r²SCAN run on Mg6NbO8 (space group Cmme) finished: volume = 10.2 Å³ per atom